h-boron nitride in P63/mmc, calcium-on-boron substitution / hybrid DFT (HSE06) / zero phonon line (electron capture at charge 0): 3.20 eV / relaxation energy (electron capture at charge 0): 0.67 eV / emission peak if radiative (electron capture at charge 0): 2.53 eV / emission width at 300 K (electron capture at charge 0): 0.68 eV